r²SCAN predicts that NiGaCr4Se8 [F-43m] has a constant-volume heat capacity at 50 K of 84 J/(mol K), a constant-volume heat capacity at 100 K of 207 J/(mol K), a constant-volume heat capacity at 200 K of 300 J/(mol K), a constant-volume heat capacity at 298 K of 326 J/(mol K), a constant-volume heat capacity at 600 K of 343 J/(mol K) and a constant-volume heat capacity at 1000 K of 347 J/(mol K).
r2SCAN+rVV10 predicts that Ba2HBr2F [P-4m2] has a constant-volume heat capacity at 50 K of 59.4 J/(mol K), a constant-volume heat capacity at 100 K of 96.6 J/(mol K), a constant-volume heat capacity at 200 K of 118.2 J/(mol K), a constant-volume heat capacity at 298 K of 128.4 J/(mol K), a constant-volume heat capacity at 600 K of 142.2 J/(mol K) and a constant-volume heat capacity at 1000 K of 146.4 J/(mol K).